Computed values

TiPtAu2 (space group P4/mmm) by HSE (remark: without LO-TO splitting) → highest phonon wavenumber at q = 0 (without LO–TO splitting) 217 cm-1
MgCdTe2 (space group I-42d), holes by r2SCAN+SOC → thermopower at 600 K for a doping level of 1e+18 cm⁻³ 609 μV/K, thermopower at 600 K for a doping level of 1e+19 cm⁻³ 411 μV/K, thermopower at 600 K for a doping level of 1e+20 cm⁻³ 222 μV/K, thermopower at 600 K for a doping level of 1e+21 cm⁻³ 83 μV/K